{"formula": "Ag2CuSn", "sg": "P3m1", "xc": "PET-OMat-S (machine-learned potential)", "unit cell volume (4 atoms) [Å³]": 74.35}
{"formula": "DyNiGe", "sg": "Pnma, orthorhombic", "xc": "r2SCAN", "unit cell volume [Å³]": 209.5, "number of formula units Z": 4}
{"formula": "Li7Ag2N3", "sg": "R-3m, rhombohedral", "xc": "PBE", "unit cell volume (hexagonal axes, Z = 3) [Å³]": 425.2}
{"formula": "HgAlSbTe", "sg": "R3m, rhombohedral", "xc": "r2SCAN", "unit cell volume (hexagonal axes) [Å³]": 385.2, "number of formula units Z": 3}
{"formula": "GdIr4B4", "sg": "P4_2/n, tetragonal", "xc": "r2SCAN", "unit cell volume [Å³]": 230.0, "number of formula units Z": 2}
{"formula": "InGa2Al2P5", "sg": "I-4m2, tetragonal", "xc": "GFN1-xTB (tight binding)", "unit cell volume [Å³]": 453.0, "number of atoms in the cell": 20}
{"formula": "VMoB2", "sg": "Amm2", "xc": "PBEsol", "unit cell volume [Å³]": 76.12, "number of formula units Z": 2}
{"formula": "Fe2CoPd", "sg": "C2/m, monoclinic", "xc": "EAM (force field)", "unit cell volume [Å³]": 100.2, "number of formula units Z": 2}
{"formula": "ZnHgBi2As2", "sg": "Pm, monoclinic", "xc": "optPBE-vdW", "unit cell volume [Å³]": 164.2, "number of formula units Z": 1, "volume per atom [Å³]": 27.36}
{"formula": "zinc molybdenum oxide (ZnMoO4)", "sg": "C2/m, monoclinic", "xc": "r²SCAN+U+rVV10", "unit cell volume [Å³]": 635.5, "number of atoms in the cell": 48, "volume per atom [Å³]": 13.24}
{"formula": "Mg2Pb3S4Se", "sg": "Imm2", "xc": "PET-OMat-S (machine-learned potential)", "unit cell volume (20 atoms) [Å³]": 484.6}
{"formula": "YCr2Si2", "sg": "I4/mmm, tetragonal", "xc": "AM05", "unit cell volume (Z = 2) [Å³]": 156.6}
{"formula": "KZnP", "sg": "P6_3/mmc, hexagonal", "xc": "LAK", "unit cell volume [Å³]": 147.7, "number of formula units Z": 2}
{"formula": "Ba2Au3In4Sn", "sg": "P-4m2, tetragonal", "xc": "r2SCAN", "unit cell volume (Z = 1) [Å³]": 270.8}
{"formula": "magnesium silicon nitride (MgSiN2)", "sg": "R3m, rhombohedral", "xc": "PBE+D3", "unit cell volume (hexagonal axes) [Å³]": 131.1, "number of atoms in the cell": 12}
{"formula": "ZrTiSe2Te2", "sg": "P2/m, monoclinic", "xc": "LDA", "unit cell volume [Å³]": 148.6, "number of atoms in the cell": 6}
{"formula": "Hf2GeN4", "sg": "Cmmm", "xc": "r2SCAN", "unit cell volume [Å³]": 340.2, "number of atoms in the cell": 28}
{"formula": "SnGe", "sg": "F-43m, cubic", "xc": "PBEsol", "unit cell volume [Å³]": 228.4, "number of formula units Z": 4, "volume per atom [Å³]": 28.55}
{"formula": "Cr4Mg", "sg": "P-1", "xc": "PBEsol", "unit cell volume (5 atoms) [Å³]": 61.38}
{"formula": "CoGaNbS4", "sg": "P21/m", "xc": "r²SCAN+rVV10", "unit cell volume [Å³]": 271.3, "number of formula units Z": 2}
{"formula": "TiNbSi2As2", "sg": "P4mm, tetragonal", "xc": "WC", "unit cell volume [Å³]": 94.10, "number of formula units Z": 1}
{"formula": "In8P7As", "sg": "R3", "xc": "GFN1-xTB (tight binding)", "unit cell volume (hexagonal axes) [Å³]": 1142, "number of atoms in the cell": 48, "volume per atom [Å³]": 23.80}
{"formula": "MgTiGa6", "sg": "P4/mmm, tetragonal", "xc": "r²SCAN+D3(BJ)", "unit cell volume (Z = 1) [Å³]": 127.4}
{"formula": "PtNi3Si4", "sg": "Pmc21", "xc": "PET-MAD-S 1.6 (machine-learned potential)", "unit cell volume (Z = 2) [Å³]": 204.1, "volume per atom [Å³]": 12.75}
{"formula": "Ge2SnS2Te", "sg": "P3m1", "xc": "r2SCAN", "unit cell volume (Z = 1) [Å³]": 150.3}
{"formula": "Li2Si(CN2)3", "sg": "P63/mcm", "xc": "r2SCAN", "unit cell volume (Z = 2) [Å³]": 232.8, "volume per atom [Å³]": 9.700}
{"formula": "AlB2-type HfB2", "sg": "P6/mmm", "xc": "PBEsol", "unit cell volume [Å³]": 29.20, "number of atoms in the cell": 3}
{"formula": "LuScInN3", "sg": "I4mm, tetragonal", "xc": "PET-MAD-S 1.6 (machine-learned potential)", "unit cell volume [Å³]": 148.5, "number of formula units Z": 2, "volume per atom [Å³]": 12.38}
{"formula": "RaSrEuBiO6", "sg": "P-1", "xc": "r2SCAN", "unit cell volume [Å³]": 321.8, "number of atoms in the cell": 20, "volume per atom [Å³]": 16.09}
{"formula": "MgPb4Se5", "sg": "R-3m, rhombohedral", "xc": "HSE06", "unit cell volume (hexagonal axes) [Å³]": 824.5, "number of atoms in the cell": 30}
{"formula": "Ge6SiO8", "sg": "F-43m", "xc": "SevenNet-0 (machine-learned potential)", "unit cell volume [Å³]": 991.0, "number of formula units Z": 4, "volume per atom [Å³]": 16.52}
{"formula": "Nb5WC3N3", "sg": "P3m1, trigonal", "xc": "r2SCAN", "unit cell volume (12 atoms) [Å³]": 129.1}